DFT results

According to LDA, Ag₅PdSn₂ (space group #25) has a volume of the unit cell (Z = 1) of 137.0 Å³.

According to r2SCAN, RbNaZn2P2 (space group P-3m1) has a unit cell volume (6 atoms) of 137.2 Å³.